Calculated properties

At the hybrid DFT (HSE06) level, Ta4GaC2P [P-6m2] shows a unit-cell volume (Z = 1) of 110.3 Å³.

According to r2SCAN+rVV10, Cs2RbInCl6 [Fm-3m] has a unit-cell volume of 1358 Å³ and a number of formula units Z of 4.

According to DFT (r2SCAN), Sr2Mg2ZnAu3Ga4 [Cm] has a unit-cell volume of 508.7 Å³ and a number of formula units Z of 2.

At the DFT (r2SCAN) level, LuHfSbO6 [P312] shows a unit-cell volume (Z = 1) of 115.7 Å³.

At the GFN1-xTB (tight binding) level, HfGeSi4N8 [Pm] shows a unit-cell volume of 172.3 Å³ and a number of atoms in the cell of 14.

At the DFT (r2SCAN) level, ZrSiC2 [P-4m2] shows a unit-cell volume (4 atoms) of 53.16 Å³.

According to r2SCAN+rVV10, Li2TlBiCl6 [R-3] has a unit-cell volume (hexagonal axes) of 851.1 Å³, a number of formula units Z of 3 and a volume per atom of 28.37 Å³.

At the hybrid DFT (HSE06) level, Sr2RhGa [R3m] shows a unit-cell volume (hexagonal axes) of 396.5 Å³ and a number of formula units Z of 3.

According to DFT (r2SCAN), Ru2Ti3Al [Amm2] has a unit-cell volume of 180.4 Å³, a number of atoms in the cell of 12 and a volume per atom of 15.03 Å³.

At the PET-OMat-S (machine-learned potential) level, CoPd [P4/mmm] shows a unit-cell volume of 26.62 Å³ and a number of formula units Z of 1.

According to DFT (PBEsol), Hf4O2AsTe [P-6m2] has a unit-cell volume of 128.4 Å³ and a number of formula units Z of 1.

According to PET-MAD-S 1.6+D3(BJ) (machine-learned potential), In4GaN5 [R3m] has a unit-cell volume (hexagonal axes) of 438.3 Å³ and a number of formula units Z of 3.

According to DFT (PBEsol), Zr2PtNiSi4 [Pm] has a unit-cell volume of 124.1 Å³ and a number of formula units Z of 1.

At the DFT (PBEsol) level, NaAg3SnSe4 [P-43m] shows a unit-cell volume (Z = 1) of 257.7 Å³.

At the DFT (r2SCAN) level, W3IrPtAl3 [P3] shows a unit-cell volume (Z = 3) of 363.4 Å³.

According to DFT (PBE), spinel CdIn2O4 [Fd-3m] has a unit-cell volume (56 atoms) of 804.3 Å³.

According to DFT (PBE), ilmenite (TiFeO3) has a unit-cell volume (hexagonal axes, Z = 6) of 315.5 Å³.

According to DFT (r2SCAN), Ag2ZnSiS4 [I-42m] has a unit-cell volume of 332.2 Å³ and a number of atoms in the cell of 16.

At the DFT (PBEsol) level, NaMg2AlSe4 [I-42m] shows a unit-cell volume (Z = 2) of 417.8 Å³ and a volume per atom of 26.11 Å³.

At the PBEsol+D3(BJ) level, Rb2SCl6 [Fm-3m] shows a unit-cell volume of 885.0 Å³ and a number of formula units Z of 4.

According to r2SCAN+rVV10, LiTeI4 [Cccm] has a unit-cell volume of 873.6 Å³ and a number of atoms in the cell of 24.

According to DFT (PBEsol), In2GaAlSb4 [P-4m2] has a unit-cell volume of 253.4 Å³ and a number of formula units Z of 1.

At the DFT (r2SCAN) level, Al2Ti2SnGeSiO13 [P3] shows a unit-cell volume (Z = 1) of 228.6 Å³.

At the DFT (PBE) level, YGaN2 [R-3m] shows a unit-cell volume (hexagonal axes) of 147.7 Å³, a number of formula units Z of 3 and a volume per atom of 12.31 Å³.

According to DFT (r2SCAN), KGaO2 [Ima2] has a unit-cell volume of 245.9 Å³ and a number of atoms in the cell of 16.

According to DFT (r2SCAN), half-Heusler TaFeSb [F-43m] has a unit-cell volume (12 atoms) of 207.1 Å³.

At the DFT (PBE) level, LiMg3MnTe5 [C222_1] shows a unit-cell volume (40 atoms) of 1317 Å³.

According to DFT (r2SCAN), Ga6P2As3Sb [P-4m2] has a unit-cell volume (Z = 1) of 273.8 Å³.

At the rev-vdW-DF2 level, Zr2TiMoS8 [P2/m] shows a unit-cell volume of 239.8 Å³ and a number of atoms in the cell of 12.

At the r2SCAN+rVV10 level, UReO6 [P4/mmm] shows a unit-cell volume (Z = 1) of 124.0 Å³ and a volume per atom of 15.50 Å³.

According to rMS-RPBEl, Ti2Nb2WRu3 [P4mm] has a unit-cell volume of 123.7 Å³ and a number of atoms in the cell of 8.

According to DFT (r2SCAN), V6RuSi [Pm-3] has a unit-cell volume of 104.5 Å³, a number of formula units Z of 1 and a volume per atom of 13.06 Å³.